DFT results

SrZnAl3 [No. 107]
functional: r2SCAN meta-GGA
energy above hull: 0.0 meV/atom
cohesive energy: 3.13 eV/atom
states at Fermi level: 0.24 per eV per atom
unenhanced Sommerfeld coefficient: 2.90 mJ/(mol K²)
density: 3.70 g/cm³

La2MnScSe6 [No. 14]
functional: r2SCAN+rVV10
energy above hull: 38 meV/atom
cohesive energy: 5.09 eV/atom
states at Fermi level: 0.03 per eV per atom
unenhanced Sommerfeld coefficient: 0.8 mJ/(mol K²)
density: 5.73 g/cm³